## Sn$_5$STe$_4$ (space group Imm2)
PET-MAD-S 1.6 (machine-learned potential) results
volume of the unit cell: 631.8 Å³
number of formula units Z: 2
volume per atom: 31.59 Å³

## TiMoS$_4$ (space group P-6m2)
DFT (LDA) results
unit cell volume (Z = 1): 103.5 Å³

## Ti$_2$Ni$_2$GeSi (space group P2$_1$/m)
PET-OMat-S (machine-learned potential) results
unit cell volume: 163.0 Å³
number of formula units Z: 2
volume per atom: 13.58 Å³

## PdNiSn$_4$ (space group P4/mmm)
HSEsol results
unit cell volume (Z = 1): 124.2 Å³

## CaCoIrP$_2$ (space group I-4m2)
DFT (r2SCAN) results
conventional cell volume (10 atoms): 151.6 Å³
volume per atom: 15.16 Å³

## Cu$_3$Te$_2$S$_2$ (space group C2/m)
DFT (r2SCAN) results
volume of the conventional unit cell: 286.3 Å³
number of atoms in the cell: 14

## NbMo$_2$C$_2$ (space group R-3m)
hybrid DFT (HSE06) results
unit-cell volume (hexagonal axes): 176.4 Å³
number of formula units Z: 3

## ordered Hf$_{0.5}$Zr$_{0.5}$O$_2$ (space group P-1)
DFT (r2SCAN) results
cell volume (12 atoms): 140.0 Å³

## ordered Cd$_{0.6}$Zn$_{0.4}$Se (space group Cm)
Stillinger-Weber (force field) results
volume of the unit cell (20 atoms): 512.0 Å³
volume per atom: 25.60 Å³

## HfW$_2$AlN$_4$ (space group P3m1)
DFT-PBEsol results
conventional cell volume (Z = 1): 95.43 Å³

## WCl$_3$ (space group R-3)
r2SCAN+U results
cell volume (hexagonal axes): 618.5 Å³
number of atoms in the cell: 24
volume per atom: 25.77 Å³

## NaLiO (space group F-43m)
DFT-PBEsol results
cell volume: 137.1 Å³
number of formula units Z: 4
volume per atom: 11.43 Å³